Simulation summary

When Sc2Ni3Ga [P63/mmc] is calculated with r2SCAN, the average Bader volume per Sc atom is 10.9 Å^3, the average Bader volume per Ni atom is 15.7 Å^3 and the average Bader volume per Ga atom is 15.9 Å^3.